crystal  symmetry  system  functional  remark  result
SiO2-TeO2 glass (30 mol% SiO2, balance TeO2)  -  -  r2SCAN+rVV10  a learned potential made the glass; this method failed its lab check; its conductivities tend to be low  thermal conductivity (Allen-Feldman, 600 K) 0.614 W m⁻¹ K⁻¹
Sr2SmPaO6  P21/c  -  r2SCAN  -  first-neighbor distance r(Pa–O) 2.17 Å; first-neighbor distance r(Sm–O) 2.33 Å; first-neighbor distance r(Sr–O) 2.50 Å
zinc oxysulfate (Zn3O(SO4)2)  P21/m  copper interstitial defect, growth conditions most conducive to defect formation  r2SCAN with HSE06 band edges  further charges may be stable  defect formation enthalpy with the Fermi energy at midgap 1.44 eV
Cu2MgF6  Pnnm  -  r2SCAN+U  -  atomic volume 11.8 Å^3/atom
YScCSe  P63mc  -  PET-MAD-S 1.6 (machine-learned potential)  without LO-TO splitting  highest Γ-point phonon frequency 556 cm-1
MgZn3Al  P21/m  -  r2SCAN  -  Re εr at 633 nm wavelength -27; imaginary part of the dielectric function at 633 nm 41
La4RuIn12  Im-3m  -  r2SCAN  -  lanthanum 5d density of states at the Fermi energy per eV per lanthanum atom 0.70; lanthanum 4f density of states at the Fermi energy per eV per lanthanum atom 0.12; ruthenium 4d density of states at the Fermi energy per eV per ruthenium atom 1.66; indium 5s density of states at the Fermi energy per eV per indium atom 0.059; indium 5p density of states at the Fermi energy per eV per indium atom 0.36
AgAlP2Se6  C2  holes  r2SCAN + spin-orbit coupling  -  thermopower at room temperature for a doping level of 1e+18 cm⁻³ 457 uV/K; thermopower at room temperature for a doping level of 1e+19 cm⁻³ 264 uV/K; thermopower at room temperature for a doping level of 1e+20 cm⁻³ 115 uV/K; thermopower at room temperature for a doping level of 1e+21 cm⁻³ 80 uV/K
Fe3CoNi  Cmcm  -  SOGGA  -  density of states within about 0.4 eV of the Fermi energy 1.129 states/eV per atom; spin polarisation of the electronic states near the Fermi level -36.41 %; largest single-site spin moment (m_max) 2.521 μB
CaGa4  I4/mmm  (101) slab, outermost layer a half-occupied layer of Ca, subsurface Ga  r2SCAN  -  out-of-plane displacement of outer calcium atoms (positive away from the slab centre) -0.50 Å
melilite-type Ba2MgGe2O7  -  substitutional nickel on the magnesium site, growth conditions most conducive to defect formation  r2SCAN with HSE06 band edges  -  ΔEf(q = +2) with the Fermi energy at the VBM -2.05 eV; ΔEf(q = +1) with the Fermi energy at the VBM -1.74 eV; ΔEf(q = -1) with the Fermi energy at the VBM 5.76 eV; ΔEf(q = -2) with the Fermi energy at the VBM 11.19 eV
Sc2VO4(AsO4)  I-4m2  (100) slab, outermost layer 2 O, subsurface Sc2VO4As  r2SCAN  -  out-of-plane displacement of outer oxygen atoms (positive away from the slab centre) -0.04 Å
MgZnGeSiP4  I-4  -  LDA  -  orientationally averaged effective hole mass (harmonic average) 0.328 mₑ
C24H20N2O12  P-1  -  r2SCAN+rVV10  -  shear elastic modulus 9.2 GPa; modulus of elasticity 24.3 GPa; Poisson's ratio 0.33; theoretical density 1.65 g/cc; incompressibility K 14.6 GPa; universal elastic anisotropy (AU) 13
AlMo5  Cmmm  -  PBEsol  -  lowest zone-centre optic mode frequency (negative when imaginary) 136.2 cm-1
La2MnRh4Ge3  P-4m2  -  r2SCAN  -  intraband plasma frequency 2.20 eV; square root of the mean-square Fermi velocity 2.42 ×10⁵ m/s; ρ0λ product 28.7 ×10⁻¹⁶ Ω m²; smallest principal plasma frequency 1.70 eV; largest principal plasma frequency 2.41 eV; ρλ product along the best axis 25.3 ×10⁻¹⁶ Ω m²